Ag3 Al2 Co2 (space group P-1)
functional: r²SCAN
unit cell volume (Z = 1): 99.83 Å³
volume per atom: 14.26 Å³

Fe2Co3Ir2 (space group C2/m)
functional: r²SCAN
unit cell volume (Z = 2): 172.6 Å³
volume per atom: 12.33 Å³

Hf1 N3 Ti1 Zr1 (space group Imm2)
functional: SevenNet-0 (machine-learned potential)
volume of the unit cell: 135.6 Å³
number of atoms in the cell: 12

Ge3 Ra1 (space group R-3m)
functional: r²SCAN
unit-cell volume (hexagonal axes): 672.0 Å³
number of atoms in the cell: 24
volume per atom: 28.00 Å³

grossite CA2
functional: GGA-PBE
unit-cell volume: 613.2 Å³
number of atoms in the cell: 48

Na2TlPO4 (space group I-42m)
functional: SevenNet-l3i5 (machine-learned potential)
unit cell volume: 244.8 Å³
number of formula units Z: 2

Mn1 Rh3 Sb4 (space group Pm)
functional: r2SCAN+rVV10
volume of the unit cell (Z = 1): 154.7 Å³

3R-tantalum(IV) sulfide
functional: DFT-LDA
unit cell volume (hexagonal axes): 163.7 Å³
number of formula units Z: 3